{"formula": "CaIrNiP2", "sg": "I-4m2", "case": "(100) surface, 9.9 Å film", "xc": "DFT-LDA", "electron work function [eV]": 4.2}
{"formula": "CaAs2O6", "sg": "P-31m", "case": "Ca vacancy, in the growth that favours it most", "xc": "r2SCAN with HSE06 band edges", "formation energy at the VBM for charge state +2 [eV]": 0.32, "formation energy at the VBM for charge state -2 [eV]": 7.81}
{"formula": "cubic RhCrTaTi", "sg": "No. 216", "xc": "DFT (r2SCAN)", "V/N [Å^3/atom]": 15}
{"formula": "trigonal nickel perrhenate (NiRe2O8)", "sg": "No. 164", "case": "(0001)-plane biaxial strain: +3%, cell clamped out of plane", "xc": "RS-DDH", "largest atomic spin magnetic moment [μB]": 1.787}
{"formula": "K2SrV4O12", "sg": "P4/nbm", "xc": "DFT (r2SCAN)", "remark": "without LO-TO splitting", "highest Γ-point phonon frequency [cm⁻¹]": 997}
{"formula": "tetragonal OsCs2I2Cl4", "sg": "No. 139", "xc": "r2SCAN+rVV10", "calculated E_gap [eV]": 0.3}
{"formula": "orthorhombic Cu2Pt5Ge", "sg": "No. 55", "xc": "DFT (r2SCAN)", "formation energy [eV atom⁻¹]": -0.3}
{"formula": "rhombohedral RhCr3Te8", "sg": "No. 166", "xc": "r2SCAN+rVV10", "DOS at E_F with SOC [per eV per atom]": 0.40}